First-principles data

monoclinic hafnium dioxide, pair made of substitutional S on the O site and substitutional Si on the Hf site by HSE06 (remark: some electrons of S_O–Si_Hf(-2) may be the host's own; a level of S_O–Si_Hf may be missing) => total magnetic moment in charge state -2 0 Bohr magnetons
hexagonal La2O3 [P-3m1], Al on La's site next to a vacancy of La by HSE06 (remark: Al_La–v_La can rearrange into a lower defect) => total magnetic moment in charge state -3 0 Bohr magnetons